Calculated properties

Task: estimate the r2SCAN meta-GGA result for Pt₂Mg₂Sr (No. 139).
Answer: bulk modulus 76 GPa

Task: estimate the r2SCAN meta-GGA result for Ba2Zn2B6O13 (P-1).
Answer: elastic constant (C45) 0.2 GPa, elastic constant (C46) 4.1 GPa and elastic constant (C56) -0.4 GPa

Q: What does GGA-PBEsol give for HfTi7N8O4 (Imm2)?
A: The computed smallest direct gap is 0.615 eV.

Task: estimate the r2SCAN meta-GGA result for Li12Mg3Si4 (I-43d).
Answer: absorption of a small sphere in water (400 to 700 nm) 13 μm²/μm³ and absorption of a small sphere in water (700 to 1350 nm) 5.0 μm²/μm³

Q: What does MACE-MPA-0+D3(BJ) (machine-learned potential) give for Al substituting for Sn in Hf2SnS3Se3 (P3m1) (1 in 4)?
A: The substitution energy is -0.88 eV.

Task: estimate the r2SCAN meta-GGA result for ordered SrAu₂Sn₁.₅Ge₀.₅ (No. 115).
Answer: interband ε2 (0.5 eV) 80, interband ε2 (0.75 eV) 46, interband ε2 (1 eV) 28, interband ε2 (1.25 eV) 22, interband ε2 (1.5 eV) 17 and interband ε2 (2 eV) 14

Task: estimate the r2SCAN+rVV10 result for Pd(111) on ZnF2(100) (rutile structure) (remark: this method failed a lab check: a work of adhesion's change between two substrates).
Answer: work of separation 0.58 J/m², work of adhesion (at most twice the metal's surface energy) 0.58 J/m² and contact angle 134 degrees

Task: estimate the r2SCAN meta-GGA result for Ba6Ag2Al (Immm).
Answer: states at the Fermi level 0.75 per eV per atom

Q: What does r2SCAN meta-GGA give for BaBePO₄F (No. 14)?
A: The shear modulus is 36 GPa and the Young's modulus is 94 GPa.

Task: estimate the r2SCAN meta-GGA result for Zr2TcPd (Fm-3m).
Answer: unscreened plasma energy of free electrons 5.25 eV, lowest plasmon 11.22 eV, plasmonic quality −ε1/ε2 at 633 nm 0.12, sunlight absorbed by an opaque piece 40 %, daylight through a 10 nm film 24 % and mean interband ε2 from 800 to 2500 nm 37

Task: estimate the GGA-PBEsol result for Pt₅Mn (No. 10).
Answer: density of states within about 0.4 eV of the Fermi level 1.002 states/eV per atom, spin polarisation near the Fermi level 23.54 %, highest zone-centre vibration of the computed cell 225.0 cm⁻¹ and largest spin moment on one atom 3.746 μB

Q: What does GGA-PBEsol give for chalcopyrite AlAgS₂ (No. 122) (+2% axial strain along [001] at fixed cross-section) (remark: without LO-TO splitting)?
A: The top optical phonon is 423 cm-1.